DFT results

1. CuPt-ordered InAlP2 (space group R3m): r²SCAN bulk elastic modulus 78 GPa
2. Y-Ni-Cu compound YNi3Cu2 (space group P6/mmm): r²SCAN bulk elastic modulus 152 GPa
3. Cr3Mo2WB6 (space group C2): MACE-MPA-0 (machine-learned potential) bulk elastic modulus 309 GPa
4. Ti-Fe-Pd compound Ti6FePd (space group C2/m): r²SCAN bulk elastic modulus 133 GPa
5. Ca2CuAg (space group Amm2): r²SCAN bulk elastic modulus 39 GPa
6. lithium gadolinium oxide LiGdO2 (space group Pnma): r²SCAN bulk elastic modulus 119 GPa
7. Ca-Ag-Au-Al compound CaAg2Au4Al (space group R-3m): r²SCAN bulk elastic modulus 98 GPa
8. hcp Dy (space group P63/mmc): revTPSS bulk elastic modulus 42 GPa [experimental value: bulk modulus 38.4 GPa (measurement temperature between 1 and 300 K)]
9. KSc2Zr2C3F2 (space group R-3m): r2SCAN+rVV10 bulk elastic modulus 121 GPa
10. BaCu4SbP2 (space group P4/mmm): r²SCAN bulk elastic modulus 74 GPa
11. half-Heusler HfNiSn: r²SCAN bulk elastic modulus 138 GPa
12. Ca4SbNSe (space group Cmcm): r2SCAN+rVV10 bulk elastic modulus 55 GPa
13. Ni3Au2Sn2 (space group R-3m): r²SCAN bulk elastic modulus 143 GPa
14. Li2WO4-IV (space group C2/c): r²SCAN bulk elastic modulus 79 GPa
15. Ba-La-Au compound BaLaAu3 (space group Cmcm): r²SCAN bulk elastic modulus 57 GPa
16. BaGeF6 (space group Fm-3m): PBEsol bulk elastic modulus 46 GPa
17. Hf-Mo-Pd compound Hf2MoPd (space group Fm-3m): r²SCAN bulk elastic modulus 171 GPa
18. Ca6Mg5Al2Si11O36 (space group P1): r²SCAN bulk elastic modulus 121 GPa
19. Cu-Sn compound Cu5Sn4 (space group P1): r²SCAN bulk elastic modulus 94 GPa
20. Hf-Ta-Mn compound HfTa2Mn3 (space group P4/mmm): r²SCAN bulk elastic modulus 218 GPa
21. Cs3Sb2I9 (space group P-3m1): r2SCAN+rVV10 bulk elastic modulus 14 GPa
22. GaAl3As3Sb (space group Amm2): MACE-MPA-0 (machine-learned potential) bulk elastic modulus 66 GPa
23. Zr3GeP (space group Cmcm): r²SCAN bulk elastic modulus 125 GPa
24. Ag2GeSe2Te (space group Cmc21): PET-OMat-S (machine-learned potential) bulk elastic modulus 42 GPa